Calculated properties

half-Heusler TiIrAs (F-43m, no. 216) was studied in DFT-r2SCAN, where its unit-cell volume equals 205.4 Å³, its number of formula units Z equals 4 and its volume per atom equals 17.12 Å³. tetragonal CuNiO2 (P4/mmm, no. 123) was studied in DFT-PBEsol (remark: doubtful), where its unit cell volume equals 35.38 Å³, its number of atoms in the cell equals 4 and its volume per atom equals 8.845 Å³. Ag4TiGeS6 (P1) was studied in optPBE-vdW, where its volume of the conventional unit cell (12 atoms) equals 277.9 Å³. Within DFT-r2SCAN, trigonal TlTiTe2 (P-3m1, no. 164) is found to have a volume of the unit cell (4 atoms) of 117.6 Å³ and a volume per atom of 29.41 Å³. hexagonal Hf2FeN (P63/mmc, no. 194) was studied in DFT (LDA), where its cell volume V equals 107.3 Å³ and its number of formula units Z equals 2. trigonal Zn8Ge7SiTe8O48 (P312, no. 149) was studied in r²SCANh, where its volume of the unit cell equals 763.9 Å³ and its number of formula units Z equals 1. Na2PtO2 (Immm) was studied in DFT-r2SCAN, where its unit cell volume (Z = 2) equals 135.2 Å³. Within MACE-MPA-0 (machine-learned potential), orthorhombic Ta2MoCoIr2Si3 (Amm2, no. 38) is found to have a unit cell volume of 252.5 Å³, a number of atoms in the cell of 18 and a volume per atom of 14.03 Å³. Within AM05, tetragonal Rh3Ga2Al (P4/mmm, no. 123) is found to have a cell volume (Z = 1) of 79.66 Å³. Within DFT-r2SCAN, orthorhombic Cd4Se2STe (Cmmm, no. 65) is found to have a cell volume of 376.7 Å³ and a number of formula units Z of 2. orthorhombic La2In3Ge3 (Pmmm, no. 47) was studied in DFT-r2SCAN, where its unit cell volume (8 atoms) equals 195.5 Å³. LiThGeH (P-6m2) was studied in DFT-r2SCAN, where its conventional cell volume equals 64.76 Å³ and its number of formula units Z equals 1. Within revPBE, CsCl-type CuTi is found to have a unit cell volume (Z = 1) of 30.05 Å³. Within r²SCAN+rVV10, orthorhombic Bi2SnSe4 (Cmcm, no. 63) is found to have a cell volume (Z = 4) of 801.1 Å³. Within DFT-r2SCAN, KReO3 (Cmmm) is found to have a unit cell volume of 254.0 Å³ and a number of atoms in the cell of 20. Within SevenNet-l3i5 (machine-learned potential), tetragonal MoV2N (P4/nmm, no. 129) is found to have a volume of the conventional unit cell of 96.30 Å³ and a number of atoms in the cell of 8. Within r²SCAN+rVV10, orthorhombic Rb3AuAt2 (Immm, no. 71) is found to have a unit cell volume (Z = 2) of 578.4 Å³. HfZr2Ga2 (P4/mbm) was studied in DFT-PBEsol, where its cell volume V (10 atoms) equals 191.3 Å³. cubic aluminium nitride (F-43m, no. 216) was studied in PET-OMAD-S+D3(BJ) (machine-learned potential), where its cell volume equals 82.47 Å³ and its number of formula units Z equals 4. Within DFT-PBEsol, cubic ZrFeCo4 (F-43m, no. 216) is found to have a unit-cell volume of 293.7 Å³, a number of formula units Z of 4 and a volume per atom of 12.24 Å³. Ni5B (Cmcm) was studied in DFT-r2SCAN, where its unit cell volume equals 231.1 Å³ and its number of formula units Z equals 4. monoclinic CuV3O7 (C2, no. 5) was studied in DFT-PBE, where its volume of the conventional unit cell (Z = 2) equals 266.0 Å³. Within MACE-MPA-0+D3(BJ) (machine-learned potential), monoclinic CuAsBr4 (C2/m, no. 12) is found to have a cell volume (Z = 2) of 317.4 Å³. La4NiMn3O12 (R-3) was studied in r²SCAN+U, where its cell volume (hexagonal axes, 60 atoms) equals 712.2 Å³.